First-principles data

CsNaHfO3 in Cmcm, at 600 K by r²SCAN => lattice thermal conductivity (a) 1.8 W/(m K), lattice thermal conductivity (b) 1.2 W/(m K), lattice thermal conductivity (c) 3.1 W/(m K)